Sr<sub>2</sub>MnAlAsO<sub>3</sub> (space group P4/nmm); r2SCAN meta-GGA; ρ 5.20 g/cm^3; cohesive energy per atom 5.22 eV/atom
CoSn<sub>3</sub>Se<sub>8</sub> (space group P-3m1); r2SCAN+rVV10; ρ 6.21 g/cm^3; E<sub>hull</sub> (compound itself excluded from the hull) 50 meV/atom; cohesive energy per atom 3.46 eV/atom; total density of states (TDOS) at E<sub>F</sub> 0.14 per eV per atom
YPtAs (space group F-43m); r2SCAN meta-GGA; ρ 9.147 g/cm^3; mean nearest-neighbour distance 2.766 Å; a 6.388 Å; average nearest-neighbor distance at the 4-coordinate As site 2.766 Å
CuBr2 (space group Pbca); r2SCAN+rVV10; ρ 5.21 g/cm^3; E<sub>hull</sub> (compound itself excluded from the hull) 121 meV/atom; cohesive energy per atom 2.65 eV/atom; vs experimental value: CuBr2 (C2/m): cohesive energy 2.27 eV per atom (heats of formation); CuBr2 (monoclinic, C2/m): density 4.77 g/cm³
OsO<sub>2</sub> (space group P4<sub>2</sub>/mnm); DFT (PBEsol); ρ 11.69 g/cm^3; mean nearest-neighbour distance 1.945 Å; a 4.454 Å; c 3.181 Å; average nearest-neighbor distance at the 6-coordinate Os site 1.978 Å; vs experimental value: density 11.4 g/cm³ (rutile), a = 4.51, c = 3.19 Å (tetragonal)
RbCoS<sub>2</sub> (space group Cmcm); r2SCAN meta-GGA; ρ 3.51 g/cm^3; E<sub>hull</sub> (compound itself excluded from the hull) 64 meV/atom; cohesive energy per atom 3.63 eV/atom
layered LiTiO<sub>2</sub>, treated as non-magnetic; r2SCAN meta-GGA; ρ 4.02 g/cm^3; cohesive energy per atom 5.82 eV/atom; total density of states (TDOS) at E<sub>F</sub> 0.413 per eV per atom; vs experimental value: LiTiO2 (Fm-3m): density 3.8 g/cm³ (powder, cubic, disordered Li and Ti)
K4Au7Ge2 (space group R-3m); DFT (PBE); ρ 7.81 g/cm^3; E<sub>hull</sub> (compound itself excluded from the hull) -49 meV/atom; cohesive energy per atom 2.84 eV/atom; total density of states (TDOS) at E<sub>F</sub> 0.275 per eV per atom
MnPO<sub>4</sub> (space group Pnma); r2SCAN+U+rVV10; ρ 3.70 g/cm^3; E<sub>hull</sub> (compound itself excluded from the hull) 18 meV/atom; vs experimental value: density 3.4 g/cm³ (purpurite)
SrPtSb-type BaPtAs; r2SCAN+rVV10; ρ 8.79 g/cm^3; E<sub>hull</sub> (compound itself excluded from the hull) 23 meV/atom; cohesive energy per atom 4.93 eV/atom; total density of states (TDOS) at E<sub>F</sub> 0.55 per eV per atom
BaSrPt (space group R3m); r2SCAN meta-GGA; ρ 5.50 g/cm^3; E<sub>hull</sub> (compound itself excluded from the hull) 23 meV/atom; cohesive energy per atom 3.87 eV/atom; total density of states (TDOS) at E<sub>F</sub> 0.38 per eV per atom
CsRbSe (space group F-43m); DFT (PBE); ρ 3.42 g/cm^3; E<sub>hull</sub> (compound itself excluded from the hull) 9 meV/atom; cohesive energy per atom 2.43 eV/atom
LiSbSiO<sub>4</sub> (space group P1); r2SCAN+U; ρ 3.95 g/cm^3; E<sub>hull</sub> (compound itself excluded from the hull) 36 meV/atom
ThAlSi<sub>2</sub> (space group P-3m1); r2SCAN meta-GGA; ρ 6.27 g/cm^3; E<sub>hull</sub> (compound itself excluded from the hull) -4 meV/atom; cohesive energy per atom 5.19 eV/atom; total density of states (TDOS) at E<sub>F</sub> 0.42 per eV per atom
Co<sub>7</sub>Mo<sub>9</sub>N<sub>16</sub> (space group P-3m1); r2SCAN meta-GGA; ρ 8.10 g/cm^3; E<sub>hull</sub> (compound itself excluded from the hull) 26 meV/atom; cohesive energy per atom 5.38 eV/atom; total density of states (TDOS) at E<sub>F</sub> 0.17 per eV per atom
Ta5Pd2H5 (space group I4mm); r2SCAN meta-GGA; ρ 14.58 g/cm^3; E<sub>hull</sub> (compound itself excluded from the hull) 64 meV/atom; cohesive energy per atom 5.17 eV/atom; total density of states (TDOS) at E<sub>F</sub> 0.34 per eV per atom
CsCrF3 (space group P3121); r2SCAN+U; ρ 4.85 g/cm^3; E<sub>hull</sub> (compound itself excluded from the hull) 58 meV/atom
BaHgSe<sub>2</sub> (space group Cmc2<sub>1</sub>); r2SCAN+rVV10; ρ 6.51 g/cm^3; cohesive energy per atom 3.44 eV/atom
RhCuH<sub>2</sub> (space group R-3m); r2SCAN meta-GGA; ρ 8.91 g/cm^3; cohesive energy per atom 3.47 eV/atom; total density of states (TDOS) at E<sub>F</sub> 0.281 per eV per atom
CaSiP (space group P-6m2); DFT (PBE); ρ 2.66 g/cm^3; E<sub>hull</sub> (compound itself excluded from the hull) 376 meV/atom; cohesive energy per atom 3.74 eV/atom; total density of states (TDOS) at E<sub>F</sub> 0.57 per eV per atom
LaVO4 (space group I41/a); DFT (PBE); ρ 5.13 g/cm^3; E<sub>hull</sub> (compound itself excluded from the hull) 45 meV/atom; cohesive energy per atom 6.70 eV/atom
Li2MoO4 (space group Pmn21), no spin; r2SCAN meta-GGA; ρ 3.09 g/cm^3; cohesive energy per atom 5.16 eV/atom; vs experimental value: Li2MoO4 (R-3): density 3.03 g/cm³ (single crystal)
Na<sub>2</sub>Mn<sub>2</sub>As<sub>2</sub>O<sub>7</sub>(AsO<sub>4</sub>) (space group P1); r2SCAN+U; ρ 3.61 g/cm^3; E<sub>hull</sub> (compound itself excluded from the hull) 29 meV/atom
BaMg2Mo3O12 (space group P63/m); r2SCAN+U; ρ 3.52 g/cm^3; E<sub>hull</sub> (compound itself excluded from the hull) 32 meV/atom
Zr3O4S2 (space group I4/mmm); DFT (PBE); ρ 5.71 g/cm^3; E<sub>hull</sub> (compound itself excluded from the hull) 44 meV/atom; cohesive energy per atom 6.90 eV/atom
ZnCN2 (space group R-3m); r2SCAN meta-GGA; ρ 4.13 g/cm^3; cohesive energy per atom 4.76 eV/atom
DyMg<sub>5</sub>CuAg<sub>3</sub> (space group P4mm); r2SCAN meta-GGA; ρ 5.76 g/cm^3; E<sub>hull</sub> (compound itself excluded from the hull) 49 meV/atom; total density of states (TDOS) at E<sub>F</sub> 0.34 per eV per atom
Ba<sub>2</sub>AgSb (space group Fm-3m); r2SCAN+rVV10; ρ 5.94 g/cm^3; E<sub>hull</sub> (compound itself excluded from the hull) 48 meV/atom; cohesive energy per atom 3.47 eV/atom
NaF<sub>2</sub> (space group P-1); r2SCAN+rVV10; ρ 2.65 g/cm^3; cohesive energy per atom 2.98 eV/atom
SrAu<sub>2</sub>O<sub>2</sub> (space group I4<sub>1</sub>/amd); r2SCAN+rVV10; ρ 9.97 g/cm^3; cohesive energy per atom 4.26 eV/atom
FeO (space group I4<sub>1</sub>/acd); r2SCAN+U; ρ 5.79 g/cm^3; E<sub>hull</sub> (compound itself excluded from the hull) 12 meV/atom; vs experimental value: FeO (wüstite, rock-salt, Fm-3m): density 5.5 g/cm³
NaAlTe<sub>2</sub> (space group Pna2<sub>1</sub>); r2SCAN+rVV10; ρ 4.02 g/cm^3; cohesive energy per atom 3.26 eV/atom